Simulation summary

| crystal | symmetry | method | lattice vibrational entropy at 50 K [J/(mol K)] | lattice vibrational entropy at 100 K [J/(mol K)] | lattice vibrational entropy at 200 K [J/(mol K)] | lattice vibrational entropy at 298 K [J/(mol K)] | lattice vibrational entropy at 600 K [J/(mol K)] | lattice vibrational entropy at 1000 K [J/(mol K)] |
|---|---|---|---|---|---|---|---|---|
| monoclinic CuAs2O6 | C2/m | r2SCAN | 6.3 | 27.0 | 81.9 | 135.0 | 261.9 | 369.0 |
| triclinic CoMnV4O12 | P1 | r2SCAN+U | 29 | 99 | 245 | 364 | 623 | 839 |